Simulation summary

Crystal & Symmetry & Theory & Result \\
\hline
BN3Zr4 & Pm-3m, cubic & r²SCAN with the coupling to phonons & γ (r2SCAN) 8.80 mJ/(mol K²) \\
AgCrZrS4 & Cm & r²SCAN & S 3p-band center vs. VBM (occupied states) -2.99 eV \\